Calculated properties

Crystal  Symmetry  Functional  Result
manganese(II) telluride  P63/mmc  MACE-MPA-0 (machine-learned potential)  cell volume V (4 atoms) 95.69 Å³
BiMg2Br  R3m  r²SCAN+rVV10  unit cell volume (hexagonal axes) 396.4 Å³; number of atoms in the cell 12
BaLiCl3  C2221  r²SCAN+rVV10  unit cell volume 491.6 Å³; number of atoms in the cell 20
δ-vanadium mononitride  -  MS2  unit-cell volume 71.52 Å³; number of formula units Z 4